Within r²SCAN+rVV10, IrO2 (110)/ML InSe is found to have a rigid work of separation of 0.596 J m⁻², an interface distance d of 2.024 Å, a contact work function of 5.973 eV and a vacuum level shift on adding the 2D layer of -1.000 eV.
Sn (101)/ML PdSe2 was studied in r²SCAN+rVV10, where its rigid work of separation equals 0.555 J m⁻², its interface distance d equals 2.601 Å, its contact work function equals 4.215 eV and its vacuum level shift on adding the 2D layer equals 0.319 eV.
Within r²SCAN+rVV10, Ta2Se/ML HfS2 is found to have a rigid work of separation of 0.365 J m⁻², an interface distance d of 3.19 Å, a contact work function of 3.775 eV and a vacuum level shift on adding the 2D layer of 1.310 eV.
Ta2Se/ML SnS2 was studied in r²SCAN+rVV10, where its rigid work of separation equals 0.361 J m⁻², its interface distance d equals 3.20 Å, its contact work function equals 3.77 eV and its vacuum level shift on adding the 2D layer equals 1.38 eV.
Ag (111)/ML PtTe2 was studied in r²SCAN+rVV10, where its rigid work of separation equals 0.966 J m⁻², its interface distance d equals 2.66 Å and its contact work function equals 4.39 eV.
W (100)/ML PdSe2 was studied in r²SCAN+rVV10 (remark: the sheet didn't stay whole), where its rigid work of separation equals 5.90 J m⁻², its interface distance d equals 1.88 Å, its contact work function equals 4.19 eV and its vacuum level shift on adding the 2D layer equals 0.901 eV.
Within r²SCAN+rVV10, Ta2Se/ML MoS2 is found to have a rigid work of separation of 0.361 J m⁻², an interface distance d of 3.275 Å, a contact work function of 3.754 eV and a vacuum level shift on adding the 2D layer of 0.638 eV.
Within r²SCAN+rVV10, monolayer InSe on Ca2N (remark: the sheet didn't stay whole) is found to have a rigid work of separation of 2.52 J m⁻², an interface distance d of 2.41 Å, a contact work function of 3.59 eV and a vacuum level shift on adding the 2D layer of 0.954 eV.